Computed values

At the r2SCAN meta-GGA level, VW3 (Fm-3m) shows a unit cell volume (16 atoms) of 243.5 Å³ and a volume per atom of 15.22 Å³.